We ran DFT (r2SCAN) on KCr5S8 (space group C2/m) (temp. 300 K) and found that its frequency below which heat is carried (50%) is 105 cm-1 and its frequency below which heat is carried (90%) is 204 cm-1.
We ran DFT (r2SCAN) on Zn2Al2S5 (space group P21) (at 300 K) and found that its frequency below which heat is carried (50%) is 40 cm-1 and its frequency below which heat is carried (90%) is 72 cm-1.
We ran r2SCAN+U on BaNi2Sn2O7 (space group I4/mmm) (at 600 K) and found that its frequency below which heat is carried (50%) is 88 cm-1 and its frequency below which heat is carried (90%) is 269 cm-1.
We ran DFT (r2SCAN) on CaMg(AsO4)F (space group C2/c) (at 300 K) and found that its frequency below which heat is carried (50%) is 106 cm-1 and its frequency below which heat is carried (90%) is 377 cm-1.
When CuAuF5 (space group P-1) (temp. 300 K) is calculated with DFT (r2SCAN), the frequency below which heat is carried (50%) is 53 cm-1 and the frequency below which heat is carried (90%) is 247 cm-1.
We ran r2SCAN+rVV10 on Sr6Te5Se (space group C2/m) (temp. 300 K) and found that its frequency below which heat is carried (50%) is 50 cm-1 and its frequency below which heat is carried (90%) is 91 cm-1.
We ran DFT (r2SCAN) on Ag2ScGaS4 (space group I-4) (temp. 300 K) and found that its frequency below which heat is carried (50%) is 27 cm-1 and its frequency below which heat is carried (90%) is 140 cm-1.
When sulvanite-type Cu3VTe4 (temp. 600 K) is calculated with r2SCAN+rVV10, the frequency below which heat is carried (50%) is 32 cm-1 and the frequency below which heat is carried (90%) is 66 cm-1.